{"compound": "B1 RbF", "method": "PBEsol", "unit cell volume (Z = 4) [Å³]": 176.5, "volume per atom [Å³]": 22.06}
{"compound": "Ru-Fe-Pd compound Ru₂FePd₅", "space_group": "I4/mmm, no. 139", "method": "HSE06", "remark": "not the ground state; doubtful", "unit cell volume (16 atoms) [Å³]": 234.4, "volume per atom [Å³]": 14.65}